Calculated properties

Crystal, Symmetry, Theory, Result
ordered AlSb0.75As0.25, P-43m, r2SCAN+rVV10 and r2SCAN, electron polaron coupling constant α 0.105; stabilisation energy of the electron polaron 4.5 meV; effective mass of the electron polaron 0.19 m0; dimensionless Fröhlich hole–phonon coupling constant 0.163; E_bind of the hole polaron 7.0 meV; polaron effective mass mp* (holes) 0.44 m0
YSc(BO3)2, R-3, r2SCAN, electron polaron coupling constant α 4.31; stabilisation energy of the electron polaron 322 meV; dimensionless Fröhlich hole–phonon coupling constant 4.81; E_bind of the hole polaron 363 meV; effective LO phonon energy ħω_LO 70 meV
Na2GeTeO6, P-31c, r2SCAN, electron polaron coupling constant α 1.92; stabilisation energy of the electron polaron 135 meV; effective mass of the electron polaron 0.68 m0; effective LO phonon energy ħω_LO 69 meV
tilasite (CaMg(AsO4)F), -, r2SCAN, electron polaron coupling constant α 2.96; stabilisation energy of the electron polaron 168 meV; effective mass of the electron polaron 0.92 m0; effective LO phonon energy ħω_LO 54 meV
orthorhombic SrSnO3, Pnma, r2SCAN, electron polaron coupling constant α 1.74; stabilisation energy of the electron polaron 107 meV; effective mass of the electron polaron 0.50 m0; effective LO phonon energy ħω_LO 60 meV
SrEr2O4 (strontium erbium oxide), Pnma, r2SCAN, electron polaron coupling constant α 2.63; stabilisation energy of the electron polaron 173 meV; effective mass of the electron polaron 1.3 m0; effective LO phonon energy ħω_LO 64 meV
CaAl12Si4O27, P-3, r2SCAN, electron polaron coupling constant α 2.09; stabilisation energy of the electron polaron 190 meV; effective mass of the electron polaron 0.69 m0; effective LO phonon energy ħω_LO 88 meV
Ba2LaSbO6, C2/m, r2SCAN, electron polaron coupling constant α 2.68; stabilisation energy of the electron polaron 149 meV; effective mass of the electron polaron 1.1 m0; effective LO phonon energy ħω_LO 54 meV
SrCuSeF, P4/nmm, r2SCAN, electron polaron coupling constant α 1.27; stabilisation energy of the electron polaron 39 meV; effective mass of the electron polaron 0.36 m0; effective LO phonon energy ħω_LO 30 meV
ordered Sr0.5Ca0.5CO3, Pmc21, r2SCAN, electron polaron coupling constant α 4.37; stabilisation energy of the electron polaron 250 meV; dimensionless Fröhlich hole–phonon coupling constant 9.58; effective LO phonon energy ħω_LO 53 meV
SrMgH4, Cmc21, r2SCAN, electron polaron coupling constant α 2.21; stabilisation energy of the electron polaron 216 meV; effective mass of the electron polaron 1.4 m0; dimensionless Fröhlich hole–phonon coupling constant 2.18; E_bind of the hole polaron 212 meV; polaron effective mass mp* (holes) 1.4 m0
BaMgBiF, P4/nmm, r2SCAN+rVV10 and r2SCAN, electron polaron coupling constant α 1.18; stabilisation energy of the electron polaron 29 meV; effective mass of the electron polaron 0.43 m0; effective LO phonon energy ħω_LO 24 meV
Ba3Rh(CN)3, P63/m, r2SCAN, electron polaron coupling constant α 1.75; stabilisation energy of the electron polaron 56 meV; effective mass of the electron polaron 1.0 m0; dimensionless Fröhlich hole–phonon coupling constant 2.61; E_bind of the hole polaron 86 meV; polaron effective mass mp* (holes) 3.0 m0
Ag2SiO3, P212121, r2SCAN, electron polaron coupling constant α 1.71; stabilisation energy of the electron polaron 68 meV; effective mass of the electron polaron 0.69 m0; dimensionless Fröhlich hole–phonon coupling constant 4.10; E_bind of the hole polaron 169 meV; effective LO phonon energy ħω_LO 39 meV
SrMgSn(PO4)2, P-1, r2SCAN, electron polaron coupling constant α 7.47; dimensionless Fröhlich hole–phonon coupling constant 9.93; effective LO phonon energy ħω_LO 47 meV
Ba2LuTaO6, Fm-3m, r2SCAN, electron polaron coupling constant α 2.69; stabilisation energy of the electron polaron 178 meV; effective mass of the electron polaron 1.2 m0; dimensionless Fröhlich hole–phonon coupling constant 4.54; E_bind of the hole polaron 310 meV; polaron effective mass mp* (holes) 7.2 m0
Ba2B2O5, P-1, r2SCAN, electron polaron coupling constant α 3.23; stabilisation energy of the electron polaron 157 meV; effective mass of the electron polaron 1.1 m0; effective LO phonon energy ħω_LO 46 meV
Y3Au3Sb4 (yttrium gold antimonide), I-43d, r2SCAN, electron polaron coupling constant α 0.194; stabilisation energy of the electron polaron 2.9 meV; effective mass of the electron polaron 0.30 m0; dimensionless Fröhlich hole–phonon coupling constant 0.343; E_bind of the hole polaron 5.1 meV; polaron effective mass mp* (holes) 0.87 m0
PdSb2F12, P-1, r2SCAN+rVV10 and r2SCAN, electron polaron coupling constant α 9.04; dimensionless Fröhlich hole–phonon coupling constant 15.0; effective LO phonon energy ħω_LO 46 meV
CdV2O6 (cadmium vanadium oxide), C2/m, r2SCAN, electron polaron coupling constant α 5.04; stabilisation energy of the electron polaron 345 meV; effective LO phonon energy ħω_LO 65 meV
SrScS2F, P4/mmm, r2SCAN, electron polaron coupling constant α 2.25; stabilisation energy of the electron polaron 87 meV; effective mass of the electron polaron 0.68 m0; dimensionless Fröhlich hole–phonon coupling constant 2.52; E_bind of the hole polaron 98 meV; polaron effective mass mp* (holes) 0.95 m0
Lu2Mo3O12, Pbcn, r2SCAN, electron polaron coupling constant α 5.04; stabilisation energy of the electron polaron 276 meV; effective LO phonon energy ħω_LO 51 meV
Lu2Mo4O15 (lutetium molybdenum oxide), P21/c, r2SCAN, electron polaron coupling constant α 4.75; stabilisation energy of the electron polaron 274 meV; effective LO phonon energy ħω_LO 54 meV
SnO (tin oxide), Pmn21, r2SCAN+rVV10 and r2SCAN, electron polaron coupling constant α 0.715; stabilisation energy of the electron polaron 41 meV; effective mass of the electron polaron 0.40 m0; dimensionless Fröhlich hole–phonon coupling constant 1.15; E_bind of the hole polaron 67 meV; polaron effective mass mp* (holes) 1.1 m0